Simulation summary

TiNi2Ga (space group P4/mmm) by PET-OMat-S (machine-learned potential) => conventional cell volume (4 atoms) 52.17 Å³
Cs2ClBr (space group P4/mmm, No. 123) by PBE => conventional cell volume 189.6 Å³, number of formula units Z 1
AgAuCd2As2 (space group R3m) by PET-OMat-S (machine-learned potential) => conventional cell volume (hexagonal axes) 401.2 Å³, number of atoms in the cell 18, volume per atom 22.29 Å³
ScLaCuGa (space group F-43m) by r2SCAN => conventional cell volume 354.1 Å³, number of formula units Z 4
TaP (space group Fm-3m, No. 225) by optB88-vdW => conventional cell volume 130.5 Å³, number of formula units Z 4
La6Ge2Se3S (space group C2, No. 5) by PBEsol => conventional cell volume 664.4 Å³, number of formula units Z 2
InB3P2Sb2 (space group P-4m2, No. 115) by r2SCAN => conventional cell volume (8 atoms) 144.4 Å³
SiSn (space group Pmna, No. 53) by GFN1-xTB (tight binding) => conventional cell volume 211.9 Å³, number of formula units Z 4